Simulation summary

Ta5Mo4Co, (110) film, about 9 Å thick by BEEF-vdW → density of states within about 0.2 eV of the Fermi level 0.843 states/eV per atom
Co$_{2}$La$_{2}$O$_{3}$S$_{2}$ (space group I4/mmm) by rev-vdW-DF2+SOC (remark: not the ground state) → density of states within about 0.2 eV of the Fermi level 0.496 states/eV per atom, largest spin moment on one atom 2.269 μB, largest orbital moment on one atom, in size 0.071 μB
AlCu$_{2}$Ta (space group P4/mmm) by WC → density of states within about 0.2 eV of the Fermi level 0.487 states/eV per atom, mean Fermi velocity 5.915 10⁵ m/s
MgPd$_{2}$Zr (space group Cmmm), +3% (100) biaxial strain by DFT (LDA) → density of states within about 0.2 eV of the Fermi level 0.700 states/eV per atom
Pd$_{5}$Sn (space group R32), at the lattice parameters of Au$_{5}$Sn by hybrid DFT (HSE06) → density of states within about 0.2 eV of the Fermi level 0.439 states/eV per atom
RhTiZn (space group P-3m1) by DFT-PBEsol → density of states within about 0.2 eV of the Fermi level 0.556 states/eV per atom, shear modulus (Hill average) 46.76 GPa, Young's modulus (Hill average) 128.8 GPa, elastic constant C11 285.7 GPa, elastic constant C12 131.9 GPa, elastic constant C13 111.8 GPa
Cd$_{3}$Se$_{2}$Sn$_{2}$Te$_{3}$ (space group R-3m), at the lattice parameters of Sn$_{2}$Ge$_{3}$Se$_{2}$Te$_{3}$ by DFT-PBEsol → density of states within about 0.2 eV of the Fermi level 0.218 states/eV per atom
Mg5Y (space group P4/mmm) by TM (remark: doubtful) → density of states within about 0.2 eV of the Fermi level 0.555 states/eV per atom
Cs$_{2}$Mg$_{4}$SSe$_{3}$ (space group Amm2) by GAM → density of states within about 0.2 eV of the Fermi level 0.184 states/eV per atom
AuIn$_{2}$NiPd (11-20) (space group P3m1), 6.5 Å thick film by DFT (r2SCAN) → density of states within about 0.2 eV of the Fermi level 0.505 states/eV per atom
Ag$_{4}$Ga (space group I-42m) by r2SCAN+D4 → density of states within about 0.2 eV of the Fermi level 0.412 states/eV per atom
PbSiSn$_{2}$ (space group P3m1), at 4.5 gigapascals by r2SCAN+SOC → density of states within about 0.2 eV of the Fermi level 0.158 states/eV per atom
GeS$_{3}$Sn (space group P-31m) by vdW-DF3-opt1 → density of states within about 0.2 eV of the Fermi level 0.464 states/eV per atom
Ag4In3 (space group I4/mmm), at 10 GPa by DFT (LDA) (remark: doubtful) → density of states within about 0.2 eV of the Fermi level 0.252 states/eV per atom
Pt7Al (space group Fm-3m), at 4 GPa by DFT (r2SCAN) (remark: doubtful) → density of states within about 0.2 eV of the Fermi level 1.002 states/eV per atom
CuNi$_{3}$P$_{4}$Sr$_{2}$ (space group P-4m2) by DFT-PBEsol → density of states within about 0.2 eV of the Fermi level 0.448 states/eV per atom
Ni3Ge (space group P63/mmc) by PBEsol+SOC → density of states within about 0.2 eV of the Fermi level 0.653 states/eV per atom
hexagonal Ni$_{3}$Sn by r2SCAN+SOC → density of states within about 0.2 eV of the Fermi level 0.577 states/eV per atom
SrNiCuSi (space group R3m) by SCAN → density of states within about 0.2 eV of the Fermi level 0.410 states/eV per atom, mean Fermi velocity 6.082 10⁵ m/s
Co$_{3}$Ni$_{2}$Si$_{5}$ (space group P4/mmm) by HISS → density of states within about 0.2 eV of the Fermi level 0.322 states/eV per atom
TaTiCo3Cu (space group R3m), +1.6% uniaxial strain along [0001] by MS-B86bl → density of states within about 0.2 eV of the Fermi level 1.145 states/eV per atom
AgPd (space group Fd-3m) by TM (remark: doubtful) → density of states within about 0.2 eV of the Fermi level 0.513 states/eV per atom
CGe$_{4}$ (110) (space group C2/m), 3.6 Å thick film by DFT (r2SCAN) → density of states within about 0.2 eV of the Fermi level 0.199 states/eV per atom
Ag$_{4}$Ca$_{5}$Pd (space group P4/mmm), uniaxial strain ε = -0.5% along [100] by MS-B86bl → density of states within about 0.2 eV of the Fermi level 0.574 states/eV per atom